Calculations on HfTa3C4 (Pm-3m) (partner: Zn(0001)) with a learned potential, on a structure that it relaxed and DFT didn't yield a MLIP work of adhesion Wad with Zn(0001) (MLIP-relaxed structure, no DFT relaxation) of 1.43 J/m2 and a ratio of work of adhesion to work of cohesion for the interface with Zn(0001) (relaxed and evaluated with a machine-learning interatomic potential, without DFT relaxation) of 1.185.